{"formula": "Ti8MnGe2", "sg": "Immm", "xc": "DFT-r2SCAN", "stiffness matrix element C11 [GPa]": 234, "stiffness matrix element C12 [GPa]": 74.3, "stiffness matrix element C13 [GPa]": 80.9, "stiffness matrix element C22 [GPa]": 206, "stiffness matrix element C23 [GPa]": 75.7, "stiffness matrix element C33 [GPa]": 208}
{"formula": "C13H22SSi2", "sg": "P-1", "xc": "r²SCAN+rVV10", "stiffness matrix element C45 [GPa]": 0.6, "stiffness matrix element C46 [GPa]": -0.6, "stiffness matrix element C56 [GPa]": 0.7}
{"formula": "Ba2OsO6", "sg": "Fm-3m", "xc": "DFT-r2SCAN", "stiffness matrix element C11 [GPa]": 94.5, "stiffness matrix element C12 [GPa]": 48.8, "stiffness matrix element C44 [GPa]": 28.9}
{"formula": "LaRhF6", "sg": "Fm-3m", "xc": "DFT-r2SCAN", "stiffness matrix element C11 [GPa]": 210, "stiffness matrix element C12 [GPa]": 20.3, "stiffness matrix element C44 [GPa]": 8.9}
{"formula": "RbGaH2AsO4F3", "sg": "C2/c", "xc": "DFT-r2SCAN", "stiffness matrix element C11 [GPa]": 97.4, "stiffness matrix element C12 [GPa]": 16.6, "stiffness matrix element C13 [GPa]": 10.0, "stiffness matrix element C22 [GPa]": 43.3, "stiffness matrix element C23 [GPa]": 15.1, "stiffness matrix element C33 [GPa]": 58.7}
{"formula": "AgZnInTe3", "sg": "Cm", "xc": "r²SCAN+rVV10", "stiffness matrix element C11 [GPa]": 79.5, "stiffness matrix element C12 [GPa]": 28.9, "stiffness matrix element C13 [GPa]": 34.1, "stiffness matrix element C22 [GPa]": 71.0, "stiffness matrix element C23 [GPa]": 37.3, "stiffness matrix element C33 [GPa]": 68.2}
{"formula": "LaCuTeS", "sg": "P21/c", "xc": "DFT-r2SCAN", "stiffness matrix element C11 [GPa]": 105, "stiffness matrix element C12 [GPa]": 43.0, "stiffness matrix element C13 [GPa]": 44.1, "stiffness matrix element C22 [GPa]": 134, "stiffness matrix element C23 [GPa]": 45.3, "stiffness matrix element C33 [GPa]": 89.7}
{"formula": "C10H8CuN2O6PV", "sg": "P-1", "xc": "r²SCAN+rVV10", "stiffness matrix element C44 [GPa]": 5.3, "stiffness matrix element C55 [GPa]": 17.1, "stiffness matrix element C66 [GPa]": 9.6, "stiffness matrix element C14 [GPa]": -0.2, "stiffness matrix element C15 [GPa]": 5.1, "stiffness matrix element C16 [GPa]": -7.6}
{"formula": "NiBSe3", "sg": "C2/m", "xc": "r²SCAN+rVV10", "stiffness matrix element C44 [GPa]": 4.6, "stiffness matrix element C55 [GPa]": 7.9, "stiffness matrix element C66 [GPa]": 67.3, "stiffness matrix element C15 [GPa]": 1.1, "stiffness matrix element C25 [GPa]": -1.3, "stiffness matrix element C35 [GPa]": 0.7}
{"formula": "Mg7(HPO4)4(PO4)2", "sg": "P-1", "xc": "DFT-r2SCAN", "stiffness matrix element C24 [GPa]": -0.1, "stiffness matrix element C25 [GPa]": -0.5, "stiffness matrix element C26 [GPa]": -2.0, "stiffness matrix element C34 [GPa]": -4.6, "stiffness matrix element C35 [GPa]": -10.6, "stiffness matrix element C36 [GPa]": -2.2}
{"formula": "TaW5", "sg": "Cmmm", "xc": "DFT-r2SCAN", "stiffness matrix element C11 [GPa]": 485, "stiffness matrix element C12 [GPa]": 193, "stiffness matrix element C13 [GPa]": 225, "stiffness matrix element C22 [GPa]": 512, "stiffness matrix element C23 [GPa]": 193, "stiffness matrix element C33 [GPa]": 486}
{"formula": "MgFeP", "sg": "Pnma", "xc": "DFT-r2SCAN", "stiffness matrix element C44 [GPa]": 81.6, "stiffness matrix element C55 [GPa]": 62.5, "stiffness matrix element C66 [GPa]": 59.9}